DFT results

Task: estimate the r2SCAN with HSE06 band edges result for largely disordered AlY on amorphous ZrO2 with 2 O/nm² between them (remark: a learned potential made the glass; doubtful).
Answer: hole barrier 4.402 eV

Q: What does r2SCAN with HSE06 band edges give for GaW on a-Al2O3 (remark: a learned potential made the glass; doubtful)?
A: The hole barrier is 4.25 eV.

Q: What does r2SCAN with hybrid band edges give for amorphous Ho0.9Zr0.1O1.55 on 4H-SiC (remark: a learned potential made the glass; 4f levels left out)?
A: The hole barrier is 2.559 eV.

Q: What does r2SCAN with HSE06 band edges give for crystalline Zn3Ir on a-HfSiO4 (remark: a learned potential made the glass; doubtful)?
A: The hole barrier is 4.363 eV.

Q: What does r2SCAN with HSE06 band edges give for crystalline IrOs on amorphous Al2O3 (remark: a learned potential made the glass; doubtful)?
A: The hole barrier is 3.448 eV.

Q: What does r2SCAN+rVV10 with HSE06 band edges give for 1L-PbI2 contacted by Bi(01-12) (remark: this method failed a lab check: a barrier's change between two contacts, against spectra)?
A: The hole barrier is 2.66 eV.

Q: What does r2SCAN with HSE06 band edges give for Ba3Pt on a-ZrO2 (remark: a learned potential made the glass; doubtful)?
A: The hole barrier is 4.371 eV.

Q: What does r2SCAN with HSE06 band edges give for SbW on a-SiO2 (remark: a learned potential made the glass; doubtful)?
A: The hole barrier is 4.83 eV.

Q: What does r2SCAN with hybrid band edges give for an a-Al0.8P0.2O1.7 gate dielectric on GaN (remark: a learned potential made the glass)?
A: The hole barrier is 1.55 eV.

Task: estimate the r2SCAN with HSE06 band edges result for Sb3Ta on a-HfO2 (remark: a learned potential made the glass; doubtful).
Answer: hole barrier 3.32 eV

Q: What does r2SCAN with HSE06 band edges give for crystalline Cr3Au on amorphous Al2O3 (remark: a learned potential made the glass; doubtful)?
A: The hole barrier is 4.37 eV.